Calculated properties

We ran r2SCAN meta-GGA on Y2IrO5 (R-3m, rhombohedral) and found that its net magnetic moment is 0.00 μB per atom.

We ran r2SCAN meta-GGA on SrMg2MoN4 (Pmn2_1, orthorhombic) and found that its elastic constant (C44) is 32.9 GPa, its elastic constant (C55) is 64.6 GPa and its elastic constant (C66) is 65.5 GPa.

When aluminum at the zinc position in ZnSnSbAs (Cc, monoclinic) is calculated with HSE06 hybrid DFT, the transition level above valence band (+1/0) is 0.51 eV and the transition level below conduction band (+1/0) is 0.00 eV.

We ran r2SCAN meta-GGA on Li2GeF6 (lithium hexafluorogermanate) (P321, trigonal) and found that its energy above hull is 0.0 meV/atom, its cohesive energy is 4.33 eV/atom and its density is 3.60 g/cm³.

When K3AgU2S6 (C2/m, monoclinic) is calculated with r2SCAN+rVV10, the states at the Fermi level is 0.15 per eV per atom.

We ran r2SCAN+U on Ho5V2O12 (P-1) and found that its distance to the next valence band of its spin is 0.96 eV.

When Li9Mg2CdO3 (P-3m1, trigonal) (on the lattice of Li9Mg2CoO3) is calculated with DFT (PBEsol), the density of states within about 0.4 eV of the Fermi level is 0.375 states/eV per atom.

When MoN (molybdenum mononitride) (P6_3/mmc, hexagonal) (-0.5% biaxial strain in the (11-20) plane) is calculated with r2SCAN meta-GGA, the density of states within about 0.2 eV of the Fermi level is 0.357 states/eV per atom, the energy relative to the unstrained cell is 1.213 meV/atom and the mean in-plane stress, positive in tension is -3.937 GPa.

When Ga2GeSe (I-42d, tetragonal) is calculated with r2SCAN meta-GGA (remark: signs depend on the cell's orientation), the ions' part of the Pockels coefficient (r63) is -0.13 pm/V and the ions' part of the Pockels coefficient (r41) is -0.41 pm/V.

We ran r2SCAN meta-GGA on MgMoFe4 (F-43m, cubic) and found that its states at the Fermi level per eV per atom of its element (Mo 4d) is 0.92 and its states at the Fermi level per eV per atom of its element (Fe 3d) is 0.45.

We ran r2SCAN meta-GGA on the (11-23) Y4Mg3Tl surface (R-3m, rhombohedral) and found that its work function is 3.33 eV.

We ran PET-OMAD-S (machine-learned potential) on TiTaMoRh (F-43m) (remark: without LO-TO splitting) and found that its highest zone-center phonon frequency is 236 cm⁻¹.